Simulation summary

Compound & Symmetry & Case & Functional & Result \\
\hline
rhombohedral In$_{3}$Ga$_{2}$P$_{2}$Sb$_{3}$ & R3m, #160 & - & DFT (PBEsol) & lowest optical phonon frequency at Γ (imaginary shown as negative) 26.89 cm-1 \\
alpha-BaCu$_{2}$S$_{2}$(210) & - & S termination above S and Ba & DFT (r2SCAN) & calculated surface gap 1.33 eV \\